| Compound | Symmetry | Functional | Result | experiment |
|---|---|---|---|---|
| B1 Ce1 Pt3 | P4mm | PBE | density 14.82 g/cm³; energy above competing phases -60 meV/atom; cohesive energy 6.32 eV/atom; states at Fermi level 1.05 per eV per atom | - |
| B1 Gd1 Pt2 | P6_222 | r2SCAN | density 14.01 g/cm³; energy above competing phases -63 meV/atom; cohesive energy 6.44 eV/atom; states at Fermi level 0.14 per eV per atom | - |
| Cu2 Zn1 Zr1 | Fm-3m | r2SCAN | density 8.06 g/cm³; energy above competing phases -8 meV/atom; cohesive energy 3.99 eV/atom; states at Fermi level 0.31 per eV per atom | - |
| Al1 F6 K1 Tl2 | Fm-3m | r2SCAN | density 6.03 g/cm³; energy above competing phases -6 meV/atom; cohesive energy 4.36 eV/atom | - |
| tetragonal AgInS2 | - | r2SCAN | density 4.83 g/cm³; energy above competing phases -32 meV/atom | density 5 g/cm³ (chalcopyrite, X-ray) |
| N6 Ti3 W2 | I-4m2 | r2SCAN | density 9.07 g/cm³; cohesive energy 6.48 eV/atom; states at Fermi level 0.24 per eV per atom | - |
| Be3ZrTe5 | P3m1 | r2SCAN | density 5.51 g/cm³; energy above competing phases 64 meV/atom; cohesive energy 3.76 eV/atom; states at Fermi level 0.22 per eV per atom | - |
| SrBi2Te4 | R-3m | r2SCAN+rVV10 | density 6.64 g/cm³; energy above competing phases 42 meV/atom; cohesive energy 3.17 eV/atom | - |